1. MgGa4O7 (space group C2/c), Na substituting for Mg, 1 in 4: r2SCAN+D3(BJ)-ATM net spin magnetization integrated over the cell 1 μB, maximum site-projected spin moment 0.266 μB
2. barium osmium iron oxide BaOsFeO6 (space group No. 149), neutral Fe_i, 27 atoms/cell: HSE03 net spin magnetization integrated over the cell 16 μB, maximum site-projected spin moment 4.045 μB
3. ordered GaSe0.5S0.5 (space group No. 187), Hg_Ga (site 2 of 4), sublattice concentration 1/24: rVV10 (remark: doubtful) net spin magnetization integrated over the cell 0.118 μB, maximum site-projected spin moment 0.011 μB
4. Mo4GaS8 (space group F-43m), W substituting for Mo, 6.25% W: HLE17 (remark: doubtful) net spin magnetization integrated over the cell 3.997 μB